First-principles data

r²SCAN+U predicts that Mn3CrO6 (#148) has a one-dimensional rms displacement of Mn atoms at 0 K of 0.039 angstrom, a one-dimensional rms displacement of Cr atoms at 0 K of 0.035 angstrom and a one-dimensional rms displacement of O atoms at 0 K of 0.053 angstrom.
r2SCAN gives HfSi2 deposited on Ga2AsP(001) an interfacial energy γ of -0.253 J m⁻².
r2SCAN predicts that La substituting for Co at the sevenfold-coordinated CoSi2(001)/Si(001) interface (1.69×10¹⁴ cm⁻²) (remark: another sort of site lies lower; an idealized interface; this method failed its lab check) has an n-type Schottky barrier ΦBn of 0.07 eV and a valence-band Schottky barrier of 0.70 eV.
r2SCAN predicts that NaGaO2 (#166) has an avg. Bader charge (Na) of 0.86 e, an avg. Bader charge (Ga) of 1.95 e and an avg. Bader charge (O) of -1.40 e.
r2SCAN gives Sr2Rh3Sn4 (#69) a plasma frequency ωp of 3.48 eV, an rms electron group velocity at EF of 4.85 ×10⁵ m/s, a resistivity–mean free path product (ρλ) of 21.2 ×10⁻¹⁶ Ω m², an ωp,min of 2.84 eV, a largest principal plasma frequency of 4.26 eV and a ρ0λ along the best axis of 15.0 ×10⁻¹⁶ Ω m².
r2SCAN predicts that EuNi2Ga3 (Cmcm) has a ρλ along the worst axis of 23.5 ×10⁻¹⁶ Ω m².
r2SCAN predicts that Ti6Co7Al16 (Fm-3m) has a calculated VBM–CBM gap of 0.00 eV.
r2SCAN predicts that Pd6ZnSb2 (#189) has a number of 5p electrons per antimony atom in filled states of 3.2 and a DOS-weighted average of E − EF over occupied Sb 5p states of -4.36 eV.
r²SCAN, from the optical spectrum predicts that Nd2Cu2Hg (#127) has a plasma frequency ωp of the free electrons of 3.92 eV.
TASK gives InGaSe3 (#160) an effective mass of electrons of 0.17 m_0.
r²SCAN+rVV10 with HSE06 band edges gives F-43m InP(100) on I4/mmm Sr3Ti2O7(001) a VBO (InP relative to Sr3Ti2O7) of 1.85 eV and a CBO (InP relative to Sr3Ti2O7) of -0.23 eV.
r2SCAN gives CuPS (#60) a B0 of 88 GPa.
r2SCAN predicts that La10Si8O3 (#191) has a ⟨ε2^inter⟩ (800–2500 nm) of 14.
PET-OMat-S+D3(BJ) (machine-learned potential) predicts that InGa5P5As (P3m1) has a lowest zone-center optical phonon frequency (negative if imaginary) of 38.37 cm⁻¹, an average κL at 300 K of 25.41 W/(m K), a κL perpendicular to c at 300 K of 29.05 W/(m K), a κL along the c axis at 300 K of 18.13 W/(m K) and an isotopically pure lattice thermal conductivity κ_pure at 300 K, averaged over x, y and z of 26.30 W/(m K).
rev-vdW-DF2 predicts that W2VTaS8 (#44) has a V/N of 18.1 A^3/atom.
r²SCAN+rVV10 gives the Ag2CuTaTe4(110) surface (#111) (half a plane of Ag2Te2 termination above CuTaTe2, from the bulk band edges) a surface ionization energy of 4.41 eV.
r2SCAN gives Dy2Rh3Ge5 (#72) an avg. Bader charge (Dy) of 1.66 e, an avg. Bader charge (Rh) of -0.88 e and an avg. Bader charge (Ge) of -0.14 e.
r²SCAN+rVV10 predicts that Ca(PF6)2 (#115) has a convex hull distance ΔE_hull of 21 meV atom⁻¹, a cohesive energy per atom of 4.45 eV atom⁻¹ and a theoretical density of 2.88 g/cc.
r²SCAN with HSE06 band edges gives Zn vacancy in Zn2GaPN4 (I-4) (site 2c at 0 0.5 0.25) (remark: further charges may be stable) a ZPL energy for electron capture by the -1 charge state of 2.45 eV, a structural relaxation energy after a defect of charge -1 captures an electron of 0.68 eV, an avg. phonon energy (e⁻ capture at q = -1) of 79 meV, a lower bound on the electron–phonon coupling strength (Huang–Rhys S) for electron capture at defect charge -1 of 8.6, a classical NMP barrier (e⁻ capture, initial charge state -1) of 1.16 eV and a PL peak position for radiative electron capture by the -1 charge state of 1.77 eV.
rVV10+SOC gives BaGe2Te3 (#164) a lowest zone-center optical phonon frequency (negative if imaginary) of -61.86 cm⁻¹.
PET-OMat-S (machine-learned potential) gives Na3NbSe2Te2 (#42) a lowest zone-center optical phonon frequency (negative if imaginary) of 46.10 cm⁻¹.
r²SCAN+rVV10 predicts that C12H24Cl2CuMn2N4O8 (#2) has an averaged N self-IFC of 776 N/m, an averaged H self-IFC of 238 N/m, an averaged Cu self-IFC of 225 N/m, an averaged Mn self-IFC of 155 N/m, an averaged C self-IFC of 837 N/m and an averaged O self-IFC of 411 N/m.
r2SCAN gives La6FeGa2 (P-62m) a ρλ along the worst axis of 48.0 ×10⁻¹⁶ Ω m².
r2SCAN gives Ag3Al5 (Amm2) a plasma frequency ωp of 6.74 eV, an rms electron group velocity at EF of 9.92 ×10⁵ m/s, a resistivity–mean free path product (ρλ) of 11.8 ×10⁻¹⁶ Ω m², an ωp,min of 6.47 eV, a largest principal plasma frequency of 7.14 eV and a ρ0λ along the best axis of 10.4 ×10⁻¹⁶ Ω m².
r²SCAN+rVV10 gives PbCl3F4 (#2) a ΔHf of -1.34 eV atom⁻¹.
r²SCAN+rVV10 predicts that FrNaPo (#129) has a convex hull distance ΔE_hull of 0.0 meV atom⁻¹, a theoretical density of 5.82 g/cc and a formation enthalpy with spin-orbit coupling of -1.002 eV atom⁻¹.
r2SCAN gives Sr2RhIrGa4 (#38) an unscreened Drude plasma energy of 4.48 eV, a smallest eigenvalue of the unscreened plasma frequency tensor of 2.72 eV, an energy of the lowest plasmon mode of 13.13 eV, a negative of the ratio of the real to the imaginary part of the permittivity at 633 nm of 0.73, a solar absorptance of an opaque sample of 40 % and a light transmittance τv of a 10 nm layer of 42 %.
rVV10 gives La2Y2GePTe2 (#65) (1:1 superlattice) a density of electronic states g(E) within roughly 0.4 eV on either side of the Fermi level of 0.327 states/eV per atom.
r²SCAN+U gives PbBi2NiO6 (#146) an electric field gradient Vzz at Pb of 11.8 ×10²¹ V/m², a Pb quadrupolar asymmetry parameter ηQ of 0.01, an electric field gradient Vzz at Ni of 0.082 ×10²¹ V/m², a Ni quadrupolar asymmetry parameter ηQ of 0.80, a magnitude of e²qQ/h at the Ni site of 0.320 MHz and a frequency of the uppermost Ni NQR line of 0.176 MHz.
r²SCAN+rVV10 predicts that K3NaU2Te6 (#12) has a μ0M of 0.11 T and a spin polarisation P(EF) of 100 %.
r2SCAN predicts that HfZrOs2 (#225) has a rigidity modulus of 120 GPa and a Young modulus of 307 GPa.
r2SCAN predicts that the (130) surface of Mg2Au3Al (Cmmm) (ending in half a plane of Mg2Al over Au) has a mean of the two principal surface stresses (tension positive) of 1.3 N/m.